## Ba-Mg-La-Fe compound BaMg2LaFe (P4/mmm), Pmmm order
SCAN+rVV10 results
remark: doubtful: it includes the strain energy of another functional's geometry
relative energy vs. P4/mmm ordering: -0.184 meV/atom